Calculated properties

a learned potential, harmonic, on a structure that the potential relaxed and DFT didn't run on Ca3B2N4 (R-3m) finished: upper-to-lower edge frequency ratio of the lowest phonon band gap (machine-learning potential, 1 if no gap) = 1.25, vibrational zero-point energy calculated with a machine learning force field = 86.8 meV/atom, harmonic lattice entropy at 298 K from ML force field phonons = 169.2 J/(mol K)
PET-OMat, harmonic (on a structure that the potential relaxed and DFT didn't) run on Ba2CrNpO6 (P4/mbm) finished: upper-to-lower edge frequency ratio of the lowest phonon band gap (machine-learning potential, 1 if no gap) = 1.1, vibrational zero-point energy calculated with a machine learning force field = 47.7 meV/atom, harmonic lattice entropy at 298 K from ML force field phonons = 253 J/(mol K), harmonic heat capacity at 298 K by a learned potential = 215 J/(mol K)
a learned potential, harmonic, on a structure that the potential relaxed and DFT didn't run on Cs2AgAlC6 (Imm2) finished: upper-to-lower edge frequency ratio of the lowest phonon band gap (machine-learning potential, 1 if no gap) = 1.08, vibrational zero-point energy calculated with a machine learning force field = 78.7 meV/atom, harmonic lattice entropy at 298 K from ML force field phonons = 296 J/(mol K)
PET-MAD, harmonic (on a structure that the potential relaxed and DFT didn't) run on CsLi3Cl4 (I-4m2) finished: upper-to-lower edge frequency ratio of the lowest phonon band gap (machine-learning potential, 1 if no gap) = 1.46, vibrational zero-point energy calculated with a machine learning force field = 35.4 meV/atom, harmonic lattice entropy at 298 K from ML force field phonons = 268.0 J/(mol K), harmonic heat capacity at 298 K by a learned potential = 182.4 J/(mol K)
a learned potential, harmonic, on a structure that the potential relaxed and DFT didn't run on SrAgAs (P63/mmc), element: Sr finished: upper-to-lower edge frequency ratio of the lowest phonon band gap (machine-learning potential, 1 if no gap) = 1.09, vibrational zero-point energy calculated with a machine learning force field = 21.7 meV/atom, harmonic lattice entropy at 298 K from ML force field phonons = 126.0 J/(mol K), strontium phonon band centre from a machine-learned interatomic potential = 109 1/cm, MLIP-predicted per-axis RMS thermal displacement of Sr atoms at 298 K = 0.100 angstrom
a learned potential, harmonic, on a structure that the potential relaxed and DFT didn't run on chalcopyrite silver gallium selenide (AgGaSe2) (I-42d), element: Ag finished: upper-to-lower edge frequency ratio of the lowest phonon band gap (machine-learning potential, 1 if no gap) = 1.05, vibrational zero-point energy calculated with a machine learning force field = 27.0 meV/atom, harmonic lattice entropy at 298 K from ML force field phonons = 160.0 J/(mol K), silver phonon band centre from a machine-learned interatomic potential = 78 1/cm, MLIP-predicted per-axis RMS thermal displacement of Ag atoms at 298 K = 0.178 angstrom [experiment: standard entropy 159.6 J/(mol K) (298 K, EMF)]
PET-MAD, harmonic (on a structure that the potential relaxed and DFT didn't) run on RbBe2F5 (P31m) finished: upper-to-lower edge frequency ratio of the lowest phonon band gap (machine-learning potential, 1 if no gap) = 1.1, vibrational zero-point energy calculated with a machine learning force field = 71.8 meV/atom, harmonic lattice entropy at 298 K from ML force field phonons = 180.0 J/(mol K), harmonic heat capacity at 298 K by a learned potential = 145.6 J/(mol K)
PET-MAD, harmonic (on a structure that the potential relaxed and DFT didn't) run on LaPdIn2 (Cmcm), element: La finished: upper-to-lower edge frequency ratio of the lowest phonon band gap (machine-learning potential, 1 if no gap) = 1, vibrational zero-point energy calculated with a machine learning force field = 18.1 meV/atom, harmonic lattice entropy at 298 K from ML force field phonons = 182.4 J/(mol K), harmonic heat capacity at 298 K by a learned potential = 97.6 J/(mol K), lanthanum phonon band centre from a machine-learned interatomic potential = 92 1/cm, MLIP-predicted per-axis RMS thermal displacement of La atoms at 298 K = 0.102 angstrom
PET-MAD, harmonic (on a structure that the potential relaxed and DFT didn't) run on NaHf3N4 (R-3m), element: Na finished: upper-to-lower edge frequency ratio of the lowest phonon band gap (machine-learning potential, 1 if no gap) = 1.27, vibrational zero-point energy calculated with a machine learning force field = 58.8 meV/atom, harmonic lattice entropy at 298 K from ML force field phonons = 178.4 J/(mol K), harmonic heat capacity at 298 K by a learned potential = 160.0 J/(mol K), sodium phonon band centre from a machine-learned interatomic potential = 209 1/cm, MLIP-predicted per-axis RMS thermal displacement of Na atoms at 298 K = 0.096 angstrom
a learned potential, harmonic, on a structure that the potential relaxed and DFT didn't run on Sr2PdC3 (P3m1) finished: upper-to-lower edge frequency ratio of the lowest phonon band gap (machine-learning potential, 1 if no gap) = 1, vibrational zero-point energy calculated with a machine learning force field = 89.4 meV/atom, harmonic lattice entropy at 298 K from ML force field phonons = 159.6 J/(mol K)
a learned potential, harmonic, on a structure that the potential relaxed and DFT didn't run on BaPbBr3Cl (Pmc21) finished: upper-to-lower edge frequency ratio of the lowest phonon band gap (machine-learning potential, 1 if no gap) = 1, vibrational zero-point energy calculated with a machine learning force field = 17.9 meV/atom, harmonic lattice entropy at 298 K from ML force field phonons = 285.6 J/(mol K)
a learned potential, harmonic, on a structure that the potential relaxed and DFT didn't run on YCuSb2 (P4/nmm), element: Sb finished: upper-to-lower edge frequency ratio of the lowest phonon band gap (machine-learning potential, 1 if no gap) = 1, vibrational zero-point energy calculated with a machine learning force field = 23.0 meV/atom, harmonic lattice entropy at 298 K from ML force field phonons = 160.4 J/(mol K), antimony phonon band centre from a machine-learned interatomic potential = 121 1/cm, MLIP-predicted per-axis RMS thermal displacement of Sb atoms at 298 K = 0.090 angstrom
a learned potential, harmonic, on a structure that the potential relaxed and DFT didn't run on NbP5O15 (P1) finished: upper-to-lower edge frequency ratio of the lowest phonon band gap (machine-learning potential, 1 if no gap) = 1.08, vibrational zero-point energy calculated with a machine learning force field = 102.8 meV/atom, harmonic lattice entropy at 298 K from ML force field phonons = 313 J/(mol K)
PET-MAD, harmonic, on a structure that the potential relaxed and DFT didn't run on Sc2ZrAs2Se2 (P21/m) finished: upper-to-lower edge frequency ratio of the lowest phonon band gap (machine-learning potential, 1 if no gap) = 1, vibrational zero-point energy calculated with a machine learning force field = 29.5 meV/atom, harmonic lattice entropy at 298 K from ML force field phonons = 239.4 J/(mol K)
a learned potential, harmonic, on a structure that the potential relaxed and DFT didn't run on BaCd2I6 (P2/c) finished: upper-to-lower edge frequency ratio of the lowest phonon band gap (machine-learning potential, 1 if no gap) = 1.2, vibrational zero-point energy calculated with a machine learning force field = 14.5 meV/atom, harmonic lattice entropy at 298 K from ML force field phonons = 488.7 J/(mol K)
a learned potential, harmonic, on a structure that the potential relaxed and DFT didn't run on TiCl2F (P42/mmc) finished: upper-to-lower edge frequency ratio of the lowest phonon band gap (machine-learning potential, 1 if no gap) = 1.23, vibrational zero-point energy calculated with a machine learning force field = 43.3 meV/atom, harmonic lattice entropy at 298 K from ML force field phonons = 116.4 J/(mol K)
PET-MAD, harmonic (on a structure that the potential relaxed and DFT didn't) run on Li7Ir2Pb (Cmmm), element: Li finished: upper-to-lower edge frequency ratio of the lowest phonon band gap (machine-learning potential, 1 if no gap) = 1, vibrational zero-point energy calculated with a machine learning force field = 45.8 meV/atom, harmonic lattice entropy at 298 K from ML force field phonons = 278 J/(mol K), harmonic heat capacity at 298 K by a learned potential = 217 J/(mol K), lithium phonon band centre from a machine-learned interatomic potential = 309 1/cm, MLIP-predicted per-axis RMS thermal displacement of Li atoms at 298 K = 0.155 angstrom
a learned potential, harmonic, on a structure that the potential relaxed and DFT didn't run on In3Bi2 (P-3m1) finished: upper-to-lower edge frequency ratio of the lowest phonon band gap (machine-learning potential, 1 if no gap) = 1, vibrational zero-point energy calculated with a machine learning force field = 12.2 meV/atom, harmonic lattice entropy at 298 K from ML force field phonons = 288.5 J/(mol K)
a learned potential, harmonic, on a structure that the potential relaxed and DFT didn't run on RbLiAl2Se4 (Cc) finished: upper-to-lower edge frequency ratio of the lowest phonon band gap (machine-learning potential, 1 if no gap) = 1.12, vibrational zero-point energy calculated with a machine learning force field = 36.9 meV/atom, harmonic lattice entropy at 298 K from ML force field phonons = 268.0 J/(mol K)
a learned potential, harmonic, on a structure that the potential relaxed and DFT didn't run on Ti3RhH4 (P4/mmm) finished: upper-to-lower edge frequency ratio of the lowest phonon band gap (machine-learning potential, 1 if no gap) = 3.38, vibrational zero-point energy calculated with a machine learning force field = 139.0 meV/atom, harmonic lattice entropy at 298 K from ML force field phonons = 112.0 J/(mol K)
PET-MAD, harmonic (on a structure that the potential relaxed and DFT didn't) run on Tl2BaTe2 (P-3m1), element: Ba finished: upper-to-lower edge frequency ratio of the lowest phonon band gap (machine-learning potential, 1 if no gap) = 1, vibrational zero-point energy calculated with a machine learning force field = 12.3 meV/atom, harmonic lattice entropy at 298 K from ML force field phonons = 283.5 J/(mol K), harmonic heat capacity at 298 K by a learned potential = 123.5 J/(mol K), barium phonon band centre from a machine-learned interatomic potential = 80 1/cm, MLIP-predicted per-axis RMS thermal displacement of Ba atoms at 298 K = 0.144 angstrom
a learned potential, harmonic, on a structure that the potential relaxed and DFT didn't run on ReAlGe (I4mm), element: Ge finished: upper-to-lower edge frequency ratio of the lowest phonon band gap (machine-learning potential, 1 if no gap) = 1.06, vibrational zero-point energy calculated with a machine learning force field = 42.0 meV/atom, harmonic lattice entropy at 298 K from ML force field phonons = 78.6 J/(mol K), germanium phonon band centre from a machine-learned interatomic potential = 204 1/cm, MLIP-predicted per-axis RMS thermal displacement of Ge atoms at 298 K = 0.058 angstrom
a learned potential, harmonic, on a structure that the potential relaxed and DFT didn't run on TiNb2Ge2 (P4/mbm), element: Ge finished: upper-to-lower edge frequency ratio of the lowest phonon band gap (machine-learning potential, 1 if no gap) = 1, vibrational zero-point energy calculated with a machine learning force field = 39.0 meV/atom, harmonic lattice entropy at 298 K from ML force field phonons = 136.0 J/(mol K), germanium phonon band centre from a machine-learned interatomic potential = 217 1/cm, MLIP-predicted per-axis RMS thermal displacement of Ge atoms at 298 K = 0.059 angstrom
a learned potential, harmonic, on a structure that the potential relaxed and DFT didn't run on CeMg2Si2-type BaPd2As2, element: Pd finished: upper-to-lower edge frequency ratio of the lowest phonon band gap (machine-learning potential, 1 if no gap) = 1, vibrational zero-point energy calculated with a machine learning force field = 22.9 meV/atom, harmonic lattice entropy at 298 K from ML force field phonons = 207.0 J/(mol K), palladium phonon band centre from a machine-learned interatomic potential = 109 1/cm, MLIP-predicted per-axis RMS thermal displacement of Pd atoms at 298 K = 0.112 angstrom